First-principles data

Sc3NiAl3Si2 (space group P-62m); DFT-r2SCAN; cell volume V 147.8 Å³; number of formula units Z 1
In2AlAs3 (space group P3m1); PET-MAD-S 1.6 (machine-learned potential); cell volume V (6 atoms) 159.0 Å³
KNpF6 (space group R-3m); r2SCAN+U; cell volume V (hexagonal axes) 626.6 Å³; number of atoms in the cell 24
PtPdSi2 (space group P21/m); DFT-PBE; cell volume V 122.2 Å³; number of formula units Z 2
LaCuF6 (space group R-3m); DFT-PBEsol; cell volume V (hexagonal axes) 284.1 Å³; number of formula units Z 3
LaPdAl (space group P-6m2); r2SCAN+SOC; cell volume V 70.99 Å³; number of atoms in the cell 3
PbCdSSe (space group Pmm2); DFT-r2SCAN; cell volume V (4 atoms) 128.2 Å³; volume per atom 32.06 Å³
Cs3In3As2 (space group R-3m); DFT-PBEsol; cell volume V (hexagonal axes) 801.9 Å³; number of formula units Z 3
C6H18B3Cl6N3Ge3 (space group R3c); SevenNet-0+D3(BJ) (machine-learned potential); cell volume V (hexagonal axes) 2865 Å³; number of atoms in the cell 234
Hf2AgCd (space group P4/nmm); DFT-r2SCAN; cell volume V 163.5 Å³; number of atoms in the cell 8
La3RuBi (space group R3m); DFT-PBEsol; cell volume V (hexagonal axes, 15 atoms) 468.7 Å³
HgCd3Se2Te2 (space group Amm2); PET-MAD-S 1.6 (machine-learned potential); cell volume V 514.4 Å³; number of formula units Z 2